First-principles data

| Compound | Space group | Theory | Remark | Result |
|---|---|---|---|---|
| MgHg2CdS4 | I-42m | HSEsol | - | magnetic moment per formula unit 0.00 μB |
| In5SnSb3Te | C222_1 | r2SCAN+rVV10 | - | net magnetic moment 0.00 μB/formula unit |
| Ag4CuCl8 | C2/m | r2SCAN+U+rVV10 | - | net moment per formula unit 0.00 μB |
| TlSnAs | P3m1 | r2SCAN meta-GGA | - | magnetic moment 0.00 μB/formula unit |
| LaMn5Ge3 | Cmcm | r2SCAN meta-GGA | - | net moment 0.00 μB/formula unit |
| Ca2CoNiSi6 | P4mm | r2SCAN meta-GGA | - | total magnetic moment 0.00 μB/formula unit |
| LiFe4P | I422 | r2SCAN meta-GGA | - | magnetic moment 10.10 μB per formula unit |
| Sc2FeAlO6 | C2/m | DFT (PBE) | doubtful; another spin order may be lower | net magnetic moment per f.u. 2.27 Bohr magnetons |
| NaPt | P4/mmm | r2SCAN meta-GGA | - | total spin moment 0.00 μB/formula unit |
| Rh4GeAs3 | Pm | r2SCAN meta-GGA | - | net magnetic moment 0.00 μB per formula unit |
| Na2Pd3Se4 | Fmmm | r2SCAN meta-GGA | - | total spin moment per formula unit 0.00 μB |
| V3CrRu4 | Im-3m | DFT (PBEsol) | - | total magnetic moment 3.41 μB/formula unit |